Simulation summary

Compound, Symmetry, Theory, Result
HfPtNiSi2, I-4m2, HSE12, unit cell volume (10 atoms) 145.0 Å³
Bi2Se2Te, I-4m2, RPBE, unit cell volume (10 atoms) 383.8 Å³
CsNaSiAs2, Cmme, r²SCAN+rVV10, unit cell volume 583.8 Å³; number of formula units Z 4
Nb4AlC2, Cmcm, DFT (r2SCAN), unit cell volume 393.1 Å³; number of formula units Z 4
In2Al3As5, R3m, DFT-PBEsol, "unit cell volume (hexagonal axes, 30 atoms) 745.9 Å³"
ordered Sn0.5Ge0.5Te, Fd-3m, DFT (r2SCAN), unit cell volume (64 atoms) 1883 Å³; volume per atom 29.43 Å³
Al4AsS3, I4/mmm, DFT (LDA), unit cell volume (Z = 2) 268.7 Å³; volume per atom 16.80 Å³
ZnInNO, Pmc2_1, DFT-PBEsol, unit cell volume 109.2 Å³; number of atoms in the cell 8; volume per atom 13.65 Å³
simple cubic Bi, -, PBE+D3(BJ), unit cell volume 33.61 Å³; number of atoms in the cell 1
Mn2Be17, P-6m2, DFT (r2SCAN), unit cell volume (19 atoms) 160.5 Å³
Co4HfTaSi4, Cmmm, mBEEF, unit cell volume (Z = 2) 249.3 Å³; volume per atom 12.46 Å³
P3O5F3, P1, r²SCAN+D4, unit cell volume 146.2 Å³; number of atoms in the cell 11
TlAg15Mg8Ge8Se32, P2, HSEsol, unit cell volume (Z = 1) 1625 Å³
zincblende CdSe, F-43m, DFT-PBEsol, unit cell volume 225.9 Å³; number of atoms in the cell 8
PbZrO3, Cm, DFT (r2SCAN), unit cell volume 291.6 Å³; number of atoms in the cell 20
V4CoNi3Cu4, P4mm, DFT (r2SCAN), unit cell volume (Z = 2) 277.2 Å³